crystal & symmetry & case & functional & remark & result \\
\hline
BaF$_{2}$ & Fm$\bar{3}$m, no. 225 & on the lattice of PbF2 & optB88-vdW & - & hole mass (harmonic mean over directions) 3.373 m_e \\
potassium chloroplatinite & P4/mmm & - & r²SCAN+rVV10 & doubtful & hole mass (harmonic mean over directions) 1.843 m_e \\
Bi1 La1 O6 Sc2 & P3m1 & at 5 GPa & DFT (PBE) & - & hole mass (harmonic mean over directions) 1.704 m_e \\
Ruddlesden-Popper Sr$_{2}$TiO$_{4}$ & - & - & DFT (PBEsol) & - & hole mass (harmonic mean over directions) 1.435 m_e \\
InAl$_{2}$BN$_{4}$ & P$\bar{4}$2m, no. 111 & - & LDA+SOC & - & hole mass (harmonic mean over directions) 0.541 m_e \\
Mg4Si3GeN8 & P1 & - & DFT (PBEsol) & - & hole mass (harmonic mean over directions) 1.538 m_e \\
hexagonal Na$_{3}$Sb & - & +2% biaxial strain in the (0001) plane, other dimensions held & DFT (PBEsol) & - & hole mass (harmonic mean over directions) 0.163 m_e; energy relative to the unstrained cell 2.663 meV/atom; mean in-plane stress, positive in tension 1.079 GPa \\
K$_{2}$TaNbO$_{6}$ & Fm$\bar{3}$m, no. 225 & - & DFT (PBE) & doubtful & hole mass (harmonic mean over directions) 1.524 m_e \\